Task: estimate the r2SCAN result for Y3Au7Ga4 [C2/m].
Answer: mean Bader charge (Y) 1.81 e, mean Bader charge (Au) -0.93 e and mean Bader charge (Ga) 0.27 e

Q: What does r²SCAN+rVV10 give for ordered Rb0.4Li0.6I [C2/m]?
A: The mean Bader charge (Rb) is 0.83 e, the mean Bader charge (Li) is 0.90 e and the mean Bader charge (I) is -0.87 e.

Task: estimate the r2SCAN result for Ba2AuZnSn2 [P-6m2].
Answer: mean Bader charge (Ba) 1.31 e, mean Bader charge (Au) -1.04 e, mean Bader charge (Zn) -0.23 e and mean Bader charge (Sn) -0.68 e

Q: What does r2SCAN give for SrAu2Ga2Sn [P-3m1]?
A: The mean Bader charge (Sr) is 1.42 e, the mean Bader charge (Au) is -1.07 e, the mean Bader charge (Ga) is 0.18 e and the mean Bader charge (Sn) is 0.37 e.

Q: What does r2SCAN give for Rb3Na2HgF9 [P-3m1]?
A: The mean Bader charge (Rb) is 0.91 e, the mean Bader charge (Na) is 0.90 e, the mean Bader charge (Hg) is 1.74 e and the mean Bader charge (F) is -0.69 e.

Q: What does r2SCAN give for RuPdZnGa [Pmmm]?
A: The mean Bader charge (Ru) is -0.47 e, the mean Bader charge (Pd) is -0.52 e, the mean Bader charge (Zn) is 0.45 e and the mean Bader charge (Ga) is 0.53 e.

Q: What does r²SCAN+rVV10 give for Ba2UTiTe7 [Pnma]?
A: The mean Bader charge (Ba) is 1.42 e, the mean Bader charge (U) is 1.71 e, the mean Bader charge (Ti) is 1.41 e and the mean Bader charge (Te) is -0.85 e.

Task: estimate the r2SCAN result for ordered Hf0.5Zr0.5Pd [Pmc2_1].
Answer: mean Bader charge (Hf) 1.63 e, mean Bader charge (Zr) 1.61 e and mean Bader charge (Pd) -1.62 e

Task: estimate the r²SCAN+U result for MgMn2Si4O12 [C2].
Answer: mean Bader charge (Mg) 1.78 e, mean Bader charge (Mn) 1.92 e, mean Bader charge (Si) 3.33 e and mean Bader charge (O) -1.58 e

Q: What does r2SCAN give for Ag3SeF8 [C222]?
A: The mean Bader charge (Ag) is 0.98 e, the mean Bader charge (Se) is 2.31 e and the mean Bader charge (F) is -0.66 e.

Task: estimate the r2SCAN result for Ba2Mn2OSe2F2 [I4/mmm].
Answer: mean Bader charge (Ba) 1.59 e, mean Bader charge (Mn) 1.27 e, mean Bader charge (O) -1.41 e, mean Bader charge (Se) -1.30 e and mean Bader charge (F) -0.85 e

Task: estimate the r²SCAN+rVV10 result for Cs2GeS4 [C2/m].
Answer: mean Bader charge (Cs) 0.82 e, mean Bader charge (Ge) 1.39 e and mean Bader charge (S) -0.76 e